Computed values

compound, symmetry, theory, mean distance from Te to its 3 nearest neighbours [Å]
Sb4Se3Te3, No. 12, PBE+D3(BJ), 3.021